Calculated properties

Formula; Space group; Functional; Remark; Result
LaIn6; P4/nbm, no. 125; PBEsol; -; "conventional cell volume 369.9 Å³; number of formula units Z 2"
Cd2Be4SOTe4; C2, no. 5; PBEsol; -; unit cell volume (Z = 2) 512.9 Å³
ullmannite-type PdSbS; -; PET-OMAD-S (machine-learned potential); -; "cell volume V (12 atoms) 234.1 Å³; volume per atom 19.51 Å³"
Mn5Pt; Cmmm, no. 65; PBEsol; -; "unit cell volume 140.2 Å³; number of atoms in the cell 12"
Cs2AgAs; Cmcm, no. 63; PBE; -; "unit cell volume 614.6 Å³; number of formula units Z 4; volume per atom 38.41 Å³"
BaSb; C2/m; SCAN+rVV10; -; "conventional cell volume 316.5 Å³; number of atoms in the cell 8"
WSe3; P4/nmm, no. 129; PBE; doubtful: it relaxed to a cell whose proportions differ from the given one's by over 8%; volume of the unit cell (8 atoms) 304.2 Å³
Ge2SnTeS3; Cm, no. 8; r2SCAN; doubtful: it relaxed to a cell whose proportions differ from the given one's by over 8%; unit-cell volume (14 atoms) 354.8 Å³
BaY2Mg2C3; P1, no. 1; r2SCAN; -; "cell volume 1769 Å³; number of formula units Z 10"
Fe2CoRh9; P4/mmm, no. 123; r2SCAN; -; "unit cell volume 160.9 Å³; number of atoms in the cell 12; volume per atom 13.41 Å³"
CoUS3; Pnma, no. 62; r2SCAN; -; volume of the unit cell (20 atoms) 360.8 Å³
GaTaO4; P1, no. 1; PBEsol; -; "unit cell volume 258.1 Å³; number of atoms in the cell 24"